When Sr3Ca3GeO8 (C2/m, monoclinic) is calculated with PBEsol, the unit-cell volume (30 atoms) is 453.9 Å³.
When TaWB (P4/mbm) is calculated with PBEsol, the unit-cell volume (Z = 4) is 152.9 Å³.
When MgHg2S3 (Cm, monoclinic) is calculated with r²SCAN, the unit-cell volume is 596.4 Å³, the number of formula units Z is 4 and the volume per atom is 24.85 Å³.
When Tl3La2Br15 (R32, rhombohedral) is calculated with r2SCAN+rVV10, the unit-cell volume (hexagonal axes, Z = 3) is 3691 Å³.
We ran r²SCAN on LaRhPH (I41md, tetragonal) and found that its unit-cell volume is 252.5 Å³, its number of atoms in the cell is 16 and its volume per atom is 15.78 Å³.
When ordered Sn0.5Ge0.5Se0.75Te0.25 (Pm, monoclinic) is calculated with LDA, the unit-cell volume is 195.4 Å³ and the number of atoms in the cell is 8.
When CsYbO2 (R-3m, rhombohedral) is calculated with MACE-MPA-0 (machine-learned potential) (remark: doubtful: it relaxed to a cell whose proportions differ from the given one's by over 8%), the unit-cell volume (hexagonal axes) is 231.7 Å³, the number of atoms in the cell is 12 and the volume per atom is 19.30 Å³.
When Co2Be9B (R3m, rhombohedral) is calculated with r²SCAN, the unit-cell volume (hexagonal axes, 36 atoms) is 274.3 Å³.
When MgLa2InN (P4/mmm, tetragonal) is calculated with PBEsol, the unit-cell volume (5 atoms) is 116.0 Å³ and the volume per atom is 23.19 Å³.
We ran r2SCANh on CdZn7(O2)8 (R-3, rhombohedral) and found that its unit-cell volume (hexagonal axes) is 712.1 Å³, its number of formula units Z is 3 and its volume per atom is 9.890 Å³.
When MgCdZnSe2S (P1) is calculated with PBEsol, the unit-cell volume is 291.1 Å³ and the number of formula units Z is 2.
We ran PET-OMat-S (machine-learned potential) on Cs2RbCoO6 (Fm-3m) and found that its unit-cell volume (Z = 4) is 797.8 Å³.
We ran r2SCAN+SOC on Ti3TaIn2 (P4/mmm, tetragonal) and found that its unit-cell volume is 111.0 Å³ and its number of atoms in the cell is 6.
We ran PBEsol on MgHfIr2 (Fm-3m, cubic) and found that its unit-cell volume is 252.6 Å³, its number of formula units Z is 4 and its volume per atom is 15.79 Å³.
When calomel (HgCl) is calculated with PBEsol+D3(BJ) (remark: doubtful: it relaxed to a cell whose proportions differ from the given one's by over 8%), the unit-cell volume (8 atoms) is 180.8 Å³.
When AlTe (Fm-3m, cubic) is calculated with PBEsol, the unit-cell volume (Z = 4) is 194.3 Å³ and the volume per atom is 24.28 Å³.
When Zn4Ga5Al2 (C2/m, monoclinic) is calculated with PET-OMat-S (machine-learned potential), the unit-cell volume is 387.0 Å³ and the number of formula units Z is 2.
When SnS3 (P4/nmm, tetragonal) is calculated with PBEsol, the unit-cell volume is 163.3 Å³, the number of formula units Z is 2 and the volume per atom is 20.41 Å³.
When LiCaAl4 (F-43m, cubic) is calculated with r²SCAN, the unit-cell volume is 477.1 Å³ and the number of atoms in the cell is 24.
When In4BAs3Sb2 (R3m, rhombohedral) is calculated with PET-OMat-S (machine-learned potential), the unit-cell volume (hexagonal axes) is 860.5 Å³, the number of atoms in the cell is 30 and the volume per atom is 28.68 Å³.
When Sc2RuNi (P4/mmm, tetragonal) is calculated with LDA, the unit-cell volume is 60.18 Å³ and the number of atoms in the cell is 4.
When ordered Ta0.375Nb0.625 (P4/mmm, tetragonal) is calculated with r²SCAN, the unit-cell volume is 144.1 Å³ and the number of atoms in the cell is 8.
When rocksalt NbN is calculated with BLYP, the unit-cell volume (8 atoms) is 90.44 Å³.
When Ta10Ga6N (P-31m, trigonal) is calculated with r²SCAN, the unit-cell volume (17 atoms) is 267.2 Å³.